Calculated properties

hybrid DFT (HSE06) predicts that TeSe2 (Cmmm) has a calculated band gap of 0.00 eV.

hybrid DFT (HSE06) gives GaFe2LaCa2O8 (Pm) a calculated band gap of 3.48 eV.

DFT (r2SCAN) gives Zn5Pd4Ru (Pmmm) a calculated band gap of 0.00 eV.

hybrid DFT (HSE06) predicts that Sc2Ag2SF6 (Fd-3m) has a calculated band gap of 3.36 eV.